First-principles data

monoclinic AlIn₅P₄As₂ (Cm)
functional: MACE-MPA-0 (machine-learned potential)
unit-cell volume: 634.7 Å³
number of atoms in the cell: 24

delafossite AlAgO₂ (R3̄m)
functional: SCAN
unit-cell volume (hexagonal axes, Z = 3): 131.1 Å³